{"compound": "Zr₆NiTe₂", "space_group": "P6̄2m, No. 189", "method": "LDA", "unit cell volume [Å³]": 181.7, "number of atoms in the cell": 9}
{"compound": "YAgGa₂Al", "space_group": "I4̄m2, No. 119", "method": "TM", "cell volume V [Å³]": 185.5, "number of formula units Z": 2}
{"compound": "MgSn₂ZnTe₄", "space_group": "C2/m, No. 12", "method": "HSE", "unit-cell volume [Å³]": 456.4, "number of formula units Z": 2}
{"compound": "GdRu2", "space_group": "Fd-3m", "method": "GGA-PBEsol", "remark": "not the ground state", "unit cell volume (Z = 8) [Å³]": 416.7, "volume per atom [Å³]": 17.36}
{"compound": "stannite CuZn2GaSe4", "space_group": "I-42m", "method": "r²SCAN+rVV10", "cell volume V (Z = 2) [Å³]": 351.4}
{"compound": "TlGaPAs", "space_group": "Pmm2, No. 25", "method": "LDA", "unit cell volume (Z = 1) [Å³]": 97.09}
{"compound": "Ag8SiS6", "space_group": "Pna21", "method": "optB86b-vdW", "remark": "it relaxed far from the starting structure", "cell volume (60 atoms) [Å³]": 1169}
{"compound": "2H-CuGaO₂", "method": "PET-OMAD-S (machine-learned potential)", "unit cell volume (8 atoms) [Å³]": 87.27}
{"compound": "scottyite (BaCu₂Si₂O₇)", "method": "r²SCAN+U", "unit-cell volume [Å³]": 625.9, "number of atoms in the cell": 48, "volume per atom [Å³]": 13.04}
{"compound": "Mo₅WPt₂", "space_group": "C2/m, No. 12", "method": "GGA-PBEsol", "cell volume V [Å³]": 244.9, "number of formula units Z": 2}
{"compound": "CoPd3", "space_group": "Pm-3m", "method": "rSCAN", "unit cell volume (Z = 1) [Å³]": 56.28}
{"compound": "RuP₂O₆", "space_group": "C2/c, No. 15", "method": "r²SCAN+rVV10", "volume of the unit cell [Å³]": 850.3, "number of formula units Z": 8}